First-principles data

| formula | symmetry | method | largest magnitude of the magnetisation integrated over one Nb-centred atomic sphere [μB] |
|---|---|---|---|
| BaSrHfNbO6 | F-43m | HSE06 | 0.41 |